Computed values

- K2FeP2S6 [P21/c]: r²SCAN formation energy -0.81 eV per atom
- tetragonal RbAg5Se3 [No. 125]: r²SCANh formation energy -0.43 eV per atom
- Ag3PtCu2Al2 [Fmmm]: r²SCAN formation energy -0.18 eV per atom
- Sb4SeTe5 [Imm2]: LDA (remark: doubtful: it includes the strain energy of another functional's geometry) formation energy -0.01 eV per atom
- tetragonal NaBePO4 (sodium beryllium phosphate) [No. 82]: r²SCAN formation energy -2.63 eV per atom
- rhombohedral Na2Pd3In [No. 166]: r²SCAN formation energy -0.37 eV per atom
- NaMo2O4 [P-1], no spin: HSE06 formation energy -1.90 eV per atom
- cubic Ba2PdScO6 [No. 225]: r²SCAN formation energy -2.40 eV per atom